crystal	symmetry	method	energy of cohesion [eV/atom]	experimental value
CsCuS₆ (cesium copper sulfide)	P-1, No. 2	r2SCAN meta-GGA	3.19	-
CdCl2-type iron(II) chloride	-	r²SCAN+rVV10	3.66	cohesive energy = 3.47 eV per atom (heats of formation)
CaSiN2	Pbca	r²SCAN+rVV10	5.65	-
spinel Rh₂CuS₄	Fd-3m, No. 227	r2SCAN meta-GGA	4.38	-